Calculated properties

compound, space group, system, functional, result
Zr5GeBi2, "Pbam, #55", -, r²SCAN, cell volume per atom 23.0 Å^3/atom
layered double perovskite SnCuLa2O6, -, -, r²SCAN+U, per-atom electron population of the occupied Sn(5s) states 0.6; normalized first moment of the occupied Sn 5s projected density of states about the VBM -6.67 eV; per-atom electron population of the occupied Sn(5p) states 0.9; normalized first moment of the occupied Sn 5p projected density of states about the VBM -4.04 eV; per-atom electron population of the occupied O(2p) states 4.9; normalized first moment of the occupied O 2p projected density of states about the VBM -2.31 eV
BiAl4Sn3P4S20Br, P1, -, r²SCAN+rVV10, theoretical energy gap 1.59 eV
ZnCu2SiSe2S2, "Fmm2, #42", evaluated at temperature T = 300 K, r²SCAN, "κ_L ∥ a (within one 100 nm grain) 2.8 W m⁻¹ K⁻¹; single-grain lattice thermal conductivity κ_l (b axis, 100 nm grain) 2.9 W m⁻¹ K⁻¹; c-axis κ_ph within one 100 nm crystallite 2.2 W m⁻¹ K⁻¹"